Task: estimate the r²SCAN with spin-orbit coupling result for tetragonal thallium monoselenide in No. 140.
Answer: signed inversion gap at the r2SCAN level (positive if normal, negative if inverted) 1.33 eV

Task: estimate the r2SCAN result for RhSn2 in I4/mcm.
Answer: crystal density 9.56 g/cm³, E_compound − E_competing phases 51 meV atom⁻¹, cohesive energy of the solid 4.34 eV per atom and DOS(E_F) 0.39 per eV per atom
As measured, RhSn2 (CoGe2 type) has a density of 9.39 g/cm³ (low-temperature form).